Calculated properties

When Y2NiPt (space group Amm2) is calculated with r²SCAN, the spectral width of the hyperbolic regime is 0.00 eV and the ⟨ε2^inter⟩ (800–2500 nm) is 29.
We ran r²SCAN on Ba4PtAu (space group P4/mmm) and found that its spectral width of the hyperbolic regime is 0.00 eV and its ⟨ε2^inter⟩ (800–2500 nm) is 26.
When BaTiTe3 (space group C2221) is calculated with r2SCAN+rVV10, the spectral width of the hyperbolic regime is 0.33 eV and the ⟨ε2^inter⟩ (800–2500 nm) is 8.4.
When ErHg2 (space group P6/mmm) is calculated with r²SCAN, the spectral width of the hyperbolic regime is 0.00 eV and the ⟨ε2^inter⟩ (800–2500 nm) is 20.
When MgHf2Pd2 (space group P4/mbm) is calculated with r²SCAN, the spectral width of the hyperbolic regime is 0.00 eV and the ⟨ε2^inter⟩ (800–2500 nm) is 45.
When Sc6Ni2Pd (space group Immm) is calculated with r²SCAN, the spectral width of the hyperbolic regime is 0.00 eV and the ⟨ε2^inter⟩ (800–2500 nm) is 37.
When NbMo5 (space group C2/m) is calculated with r²SCAN, the spectral width of the hyperbolic regime is 0.00 eV and the ⟨ε2^inter⟩ (800–2500 nm) is 27.
When CrNi6In (space group P4/mmm) is calculated with r²SCAN, the spectral width of the hyperbolic regime is 0.00 eV and the ⟨ε2^inter⟩ (800–2500 nm) is 61.